Calculated properties

| compound | space group | method | result |
|---|---|---|---|
| BaSrPt4Sn2 | P-6m2 | DFT-r2SCAN | energy of formation -0.80 eV/atom |
| lanthanum iridium boride (LaIr<sub>2</sub>B<sub>2</sub>) | Fddd | DFT-r2SCAN | absorption of a small sphere in water (400 to 700 nm) 9.1 μm²/μm³; absorption of a small sphere in water (700 to 1350 nm) 9.4 μm²/μm³ |